Computed values

CdBeO2 (I-42d)
functional: r2SCAN
cell volume V: 165.6 Å³
number of formula units Z: 4

elpasolite Cs2KLuF6
functional: r2SCAN
volume of the conventional unit cell: 821.2 Å³
number of atoms in the cell: 40

CdZn3BiSb7 (P21)
functional: r2SCAN+rVV10
volume of the unit cell (Z = 2): 773.8 Å³
volume per atom: 32.24 Å³

strontium zirconium trioxide (P4mm)
functional: PBEsol
unit-cell volume (Z = 1): 70.87 Å³

TaNbS3Se (P3m1)
functional: rev-vdW-DF2
volume of the unit cell: 121.0 Å³
number of formula units Z: 1
volume per atom: 20.16 Å³

Li2MgI4 (Cmmm)
functional: HSE06
unit-cell volume (14 atoms): 431.3 Å³

In5SbS4Te5 (P3m1)
functional: rev-vdW-DF2
volume of the unit cell: 410.7 Å³
number of formula units Z: 1

Cs3Ac(PO4)2 (P21/m)
functional: r2SCAN
conventional cell volume: 500.9 Å³
number of atoms in the cell: 28

La2Ni2I (P-6m2)
functional: MACE-MPA-0 (machine-learned potential)
unit cell volume (5 atoms): 133.3 Å³

HgSb (Pbca)
functional: r2SCAN
conventional cell volume: 487.0 Å³
number of atoms in the cell: 16

Ta3Sn (Pm-3n)
functional: r2SCAN
cell volume (Z = 2): 148.4 Å³

Pd3Ag8 (C2/m)
functional: r2SCAN
unit-cell volume: 364.4 Å³
number of atoms in the cell: 22
volume per atom: 16.56 Å³

Zr6CoSb2 (P-62m)
functional: r2SCAN
unit cell volume: 191.1 Å³
number of formula units Z: 1

Hf3Zn2 (I4/mmm)
functional: r2SCAN
volume of the unit cell (10 atoms): 187.8 Å³
volume per atom: 18.78 Å³

Zr2CuSb3 (P-4m2)
functional: r2SCAN+rVV10
unit cell volume (6 atoms): 131.5 Å³

VRhH (P4/mmm)
functional: r2SCAN
volume of the conventional unit cell: 28.89 Å³
number of formula units Z: 1

Ca2Cu3AgGe4 (P-4m2)
functional: r2SCAN
unit cell volume (10 atoms): 180.1 Å³

SrMoO2S (P4/mmm)
functional: PBEsol
unit-cell volume (5 atoms): 76.42 Å³

minrecordite CaZnC2O6
functional: PBEsol
unit cell volume (hexagonal axes): 320.5 Å³
number of formula units Z: 3

lithium rhenate(VII) (I41cd)
functional: r2SCAN
volume of the unit cell: 1408 Å³
number of formula units Z: 16
volume per atom: 14.67 Å³

caesium hexachlorotantalate (C2/c)
functional: rev-vdW-DF2
unit-cell volume: 912.0 Å³
number of formula units Z: 4
volume per atom: 28.50 Å³

Sc6SbO12 (R-3)
functional: r2SCAN
unit cell volume (hexagonal axes, 57 atoms): 650.4 Å³

Ti4Al2CO (Pmma)
functional: r2SCAN
volume of the conventional unit cell: 212.8 Å³
number of formula units Z: 2

Rb24Pb7BiF48 (P1)
functional: r2SCAN
volume of the unit cell (80 atoms): 1614 Å³

NaCl-type calcium monotelluride
functional: PBEsol
conventional cell volume (Z = 4): 250.0 Å³
volume per atom: 31.25 Å³

NiZnAs (F-43m)
functional: mBEEF
cell volume V (12 atoms): 175.2 Å³

FeZrF6 (P-1)
functional: r2SCAN+U
cell volume: 123.5 Å³
number of formula units Z: 1

GST-124 (I-4m2)
functional: PBEsol
unit cell volume: 430.0 Å³
number of formula units Z: 2

TlGdSe2 (Fd-3m)
functional: r2SCAN
unit cell volume: 1893 Å³
number of formula units Z: 16
volume per atom: 29.58 Å³

SnSiGe2 (Cm)
functional: PBEsol
volume of the unit cell: 606.7 Å³
number of atoms in the cell: 24

Ca2HfO4 (Pbam)
functional: HSE06
unit cell volume (Z = 2): 184.1 Å³

ScW2Mo (P4/nmm)
functional: r2SCAN
volume of the unit cell (Z = 2): 141.4 Å³